* Sc2CoRhGa4 [Amm2]: DFT-r2SCAN magnetic moment 0.0 μ_B/atom
* Ti3Au2Ga [P4/mmm]: DFT-r2SCAN magnetic moment 0.1 μ_B/atom
* ordered Zr0.75Ti0.25Zn [P4/mmm]: DFT-r2SCAN magnetic moment 0.0 μ_B/atom
* LaHfCo6B4 [Pmmm]: DFT-r2SCAN magnetic moment 0.0 μ_B/atom